Calculated properties

tetragonal Co2IrAl4 (I4/mmm) / r²SCAN / total magnetic moment 0.00 μB/formula unit
orthorhombic BaPbGeO4 (P2_12_12_1) / r²SCAN / total magnetic moment 0.00 μB/formula unit
monoclinic Sn2Ta2O7 (C2/c) / r²SCAN / total magnetic moment 0.00 μB/formula unit
rhombohedral Fe3AlO6 (R3m) / r²SCAN / total magnetic moment 5.0 μB/formula unit
Na8Cu4Ti3SnO16 (P-1) / r²SCAN+U (remark: the magnetic order is undecided) / total magnetic moment 4.00 μB/formula unit
Tl2Cd3Te4 (P-4m2) / r²SCAN+rVV10 / total magnetic moment 0.00 μB/formula unit
monoclinic Mg2MnB6 (C2/m) / PBE (remark: another spin order may be lower) / total magnetic moment 2.68 μB/formula unit
rhombohedral KBiFeOsO6 (R3) / r²SCAN / total magnetic moment 0.00 μB/formula unit
orthorhombic CaMn2O3 (Immm) / HSE06 (remark: another spin order may be lower) / total magnetic moment 10.00 μB/formula unit
Ta2HfTiO8 (Immm) / r²SCAN (remark: another spin order may be lower) / total magnetic moment 1.58 μB/formula unit
orthorhombic La3Mn2As2F7 (Amm2) / r²SCAN+U / total magnetic moment 0.00 μB/formula unit
Ba3Ni2Tc2O12 (P-4m2) / r²SCAN+U / total magnetic moment 0.00 μB/formula unit